Calculated properties

| crystal | theory | remark | valence offset (film less substrate) [eV] | conduction offset (film less substrate) [eV] |
|---|---|---|---|---|
| tetragonal InGaP$_2$(112) [zincblende (110)]/cubic AlP(110) junction | r2SCAN+rVV10 with dielectric-dependent hybrid r2SCAN band edges | not checked against measurements | 0.80 | 0.15 |
| F-43m BAs(110) on R-3m NaYS2(10-14), fit 3 | r2SCAN+rVV10 with HSE06 band edges | - | 1.22 | -0.203 |